DFT results

KLiScBr₅ (potassium lithium scandium bromide) [C2/c] by r2SCAN+rVV10 -> m_e* 3.00 m₀
KTlO [C2/m], holes by HSE06 + spin-orbit coupling -> thermopower S with 1e+18 carriers/cm³ at 300 K 607 μV/K, thermopower S with 1e+19 carriers/cm³ at 300 K 410 μV/K, thermopower S with 1e+20 carriers/cm³ at 300 K 219 μV/K, thermopower S with 1e+21 carriers/cm³ at 300 K 71 μV/K
MnP-type iridium monosilicide by vdW-DF3-opt2 -> heat of formation -0.7 eV atom⁻¹; vs measured: formation enthalpy = -134 kJ/mol (298 K)
orthorhombic digallium triselenide, neutral vacancy on the Ga sublattice, 45-atom simulation cell by DD-PBE0 (remark: doubtful: the moment doesn't fit the electron count, so bands are partly filled on this k-mesh) -> calculated maximum bandgap in the neighbourhood of the Fermi energy 0.918 eV, calculated electronic gap between occupied and empty levels 0.000 eV, total spin magnetic moment of the cell 2 μB, largest atomic spin magnetic moment 0.737 μB; vs measured: undoped Ga2Se3 (phase not stated): band gap = 1.9 eV
CrCoSi₂ (chromium cobalt silicide) [P2₁] by HSE06 -> magnitude of the largest Cr magnetic moment within atomic spheres 1.77 μB, magnitude of the largest Co magnetic moment within atomic spheres 1.03 μB
Y-Au-Ga compound YAu₂Ga [P6₃/mmc] by r²SCAN -> free-carrier plasma energy without interband screening 4.98 eV, minimum principal-axis bare plasma energy ħω_p,min 3.91 eV, ħω of the lowest plasmon 12.64 eV, plasmonic figure of merit −ε′/ε″ at 633 nm 0.23, solar absorptivity of the opaque material 39 %, fraction of daylight transmitted by a 10-nm-thick film 39 %
Mn₃Fe₉C₄ (manganese iron carbide) [P1] by r²SCAN -> mean atomic volume 10 Å³/atom
C₂₂H₁₆N₂O₁₂ [P1̄] by r2SCAN+rVV10 -> shortest H–N distance 1.03 Å, shortest H–O distance 1.06 Å, shortest C–H distance 1.08 Å, shortest C–O distance 1.22 Å, nearest-neighbour spacing d(C–C) 1.38 Å
C₁₃H₂₀ClGaN₂O₂ [P1̄] by r2SCAN+rVV10 shifted to the HSE06 gap -> n (λ = 589 nm, E at 51° to c) 1.68, refractive index at 589 nm for light polarized at 39° to b 1.71, 589 nm refractive index along an indicatrix axis inclined at 33° to a 1.93
TiVGe₄ (titanium vanadium germanide) [F222] by PET-OMAD-S (machine-learned potential) -> arithmetic mean of the Voigt and Reuss shear moduli 92.17 GPa, VRH-averaged elastic modulus E 222.8 GPa, Voigt-Reuss-Hill Poisson ratio ν_VRH 0.209, longitudinal sound speed in the polycrystalline material 5.876 km/s, polycrystalline shear wave velocity 3.565 km/s, Θ_D (elastic) 477.1 K
Fe₇AlB₆ (iron aluminum boride) [P1̄] by r²SCAN -> net magnetic moment μ 1.0 μ_B/atom
La₂Si₂O₇(011) with a NaMgF₃(001) overlayer by r2SCAN+rVV10 -> interface separation energy 0.877 J m-2, shortest distance across the interface 2.05 Å, interfacial dipole shift 2.52 eV